Calculated properties

With MS0, we obtain for La2ZnSb4 in P-4m2 a cell volume of 197.2 Å³ and a number of atoms in the cell of 7.
With MACE-MPA-0 (machine-learned potential), we obtain for PuFe3B2 in P6/mmm a cell volume (Z = 1) of 66.47 Å³.
With r²SCAN, we obtain for Mn₂NiLi₂O₆ in C2/m a cell volume (22 atoms) of 203.9 Å³.
Calculations on layered perovskite Sr2RuO4 in I4/mmm with GGA-PBEsol yield a cell volume (14 atoms) of 186.9 Å³.
Calculations on AlAu in Pnma with GGA-PBEsol yield a cell volume (Z = 4) of 137.2 Å³.
With GGA-PBEsol, we obtain for ordered Ba₀.₄Sr₀.₄Ca₀.₂O in Cm a cell volume (20 atoms) of 354.5 Å³ and a volume per atom of 17.72 Å³.
With LDA, we obtain for ZrHfN₂ in P4/mmm a cell volume of 45.59 Å³ and a number of formula units Z of 1.
Calculations on ZnBe₂Se₂Te in I-4m2 with GGA-PBEsol yield a cell volume of 245.0 Å³ and a number of atoms in the cell of 12.
Calculations on W₂LaSi₂C in P4/mmm with rev-vdW-DF2 yield a cell volume (6 atoms) of 98.47 Å³ and a volume per atom of 16.41 Å³.
Calculations on Ru₆AgRh in P2/m with r²SCAN yield a cell volume (8 atoms) of 111.8 Å³.
Calculations on Sn₅SiGe₆ in P31m with GGA-PBE yield a cell volume of 341.1 Å³ and a number of atoms in the cell of 12.
Calculations on Ca3Pt2As4 in C2/m with r²SCAN yield a cell volume of 390.8 Å³, a number of formula units Z of 2 and a volume per atom of 21.71 Å³.
With GGA-PBEsol, we obtain for Zn₃STe₂ in C222 a cell volume of 595.2 Å³, a number of formula units Z of 4 and a volume per atom of 24.80 Å³.
Calculations on C₃₂H₂₂CuN₈O₄S₄ in P1 with rVV10 yield a cell volume of 787.0 Å³, a number of formula units Z of 1 and a volume per atom of 11.08 Å³.
Calculations on zinc metatitanate (ZnTiO₃) in P-1 with optB88-vdW yield a cell volume of 142.1 Å³, a number of atoms in the cell of 10 and a volume per atom of 14.21 Å³.
With LDA, we obtain for AlIn₃P₃As in Pmmm a cell volume of 158.6 Å³ and a number of formula units Z of 1.